crystal, space group, functional, result
monoclinic SrHPO3·H2O, "P21/c, no. 14", r²SCAN+rVV10, average self-force constant of Sr 119 N/m; average self-force constant of H 220 N/m; average self-force constant of P 987 N/m; average self-force constant of O 379 N/m
BiCdSe2I, C2/m, r²SCAN+rVV10, average self-force constant of Bi 94 N/m; average self-force constant of Cd 58 N/m; average self-force constant of Se 93 N/m; average self-force constant of I 49 N/m
TiF4, P21/c, r²SCAN+rVV10, average self-force constant of Ti 535 N/m; average self-force constant of F 163 N/m
hübnerite (manganese(II) tungstate), -, r²SCAN+U, average self-force constant of Mn 132 N/m; average self-force constant of W 741 N/m; average self-force constant of O 250 N/m
CrRhGeO6, P42nm, r²SCAN+U, average self-force constant of Cr 371 N/m; average self-force constant of Rh 608 N/m; average self-force constant of Ge 323 N/m; average self-force constant of O 262 N/m
tetragonal SrFeAlO4, "I-4, no. 82", r²SCAN+U, average self-force constant of Sr 94 N/m; average self-force constant of Fe 390 N/m; average self-force constant of Al 433 N/m; average self-force constant of O 233 N/m
Ag2HgGeTe3Se, Cm, r²SCAN+rVV10, average self-force constant of Ag 56 N/m; average self-force constant of Hg 56 N/m; average self-force constant of Ge 159 N/m; average self-force constant of Te 109 N/m; average self-force constant of Se 112 N/m
BaMnP2O7, P21/c, r²SCAN+U, average self-force constant of Ba 102 N/m; average self-force constant of Mn 146 N/m; average self-force constant of P 1012 N/m; average self-force constant of O 345 N/m
ZnAuF6, P21/c, r2SCAN, average self-force constant of Zn 177 N/m; average self-force constant of Au 641 N/m; average self-force constant of F 123 N/m
triclinic KAlAs2O7, "P-1, no. 2", r2SCAN, average self-force constant of K 35 N/m; average self-force constant of Al 288 N/m; average self-force constant of As 814 N/m; average self-force constant of O 299 N/m
rhombohedral gadolinium aluminate, "R-3c, no. 167", r2SCAN, average self-force constant of Gd 209 N/m; average self-force constant of Al 338 N/m; average self-force constant of O 227 N/m
YAl2N3, Cmc21, r2SCAN, average self-force constant of Y 226 N/m; average self-force constant of Al 339 N/m; average self-force constant of N 280 N/m
rhombohedral Bi3InS6, "R3m, no. 160", r²SCAN+rVV10, average self-force constant of Bi 105 N/m; average self-force constant of In 103 N/m; average self-force constant of S 85 N/m
tetragonal La2AgCuO2Te2, "P-4m2, no. 115", r2SCAN, average self-force constant of Ag 53 N/m; average self-force constant of La 158 N/m; average self-force constant of Cu 17 N/m; average self-force constant of O 118 N/m; average self-force constant of Te 92 N/m
garnet-type Ca3In2Si3O12, -, r2SCAN, average self-force constant of Ca 131 N/m; average self-force constant of In 303 N/m; average self-force constant of Si 679 N/m; average self-force constant of O 273 N/m
T′-type La326, -, r²SCAN+U, average self-force constant of La 191 N/m; average self-force constant of Ni 176 N/m; average self-force constant of O 130 N/m
tetragonal CoNiSi4, "P4/mmm, no. 123", r2SCAN, average self-force constant of Co 274 N/m; average self-force constant of Ni 225 N/m; average self-force constant of Si 186 N/m
tetragonal terbium oxychloride, "P4/nmm, no. 129", r2SCAN, average self-force constant of Tb 213 N/m; average self-force constant of O 200 N/m; average self-force constant of Cl 66 N/m
LiInGeO4, Pnma, r2SCAN, average self-force constant of Li 41 N/m; average self-force constant of In 272 N/m; average self-force constant of Ge 589 N/m; average self-force constant of O 241 N/m
pyrochlore Nd2Tc2O7, -, r2SCAN, average self-force constant of Nd 208 N/m; average self-force constant of Tc 414 N/m; average self-force constant of O 190 N/m
SrY2O4, Cmcm, r2SCAN, average self-force constant of Sr 126 N/m; average self-force constant of Y 240 N/m; average self-force constant of O 140 N/m
orthorhombic Sr2MgAs2, "Cmc21, no. 36", r²SCAN+rVV10, average self-force constant of Sr 74 N/m; average self-force constant of Mg 85 N/m; average self-force constant of As 93 N/m
cubic Pt7Cu, "Fm-3m, no. 225", r2SCAN, average self-force constant of Pt 189 N/m; average self-force constant of Cu 82 N/m
monoclinic vanadium dioxyfluoride, "Cc, no. 9", r2SCAN, average self-force constant of V 611 N/m; average self-force constant of O 278 N/m; average self-force constant of F 123 N/m